Al6Cu3Ni (P3m1, No. 156), (11-20) surface, slab: large
functional: r2SCAN
H adsorption energy (r2SCAN): -0.317 eV

Mg2Zn (Fddd, No. 70), slab: large
functional: r2SCAN
H adsorption energy (r2SCAN): -0.33 eV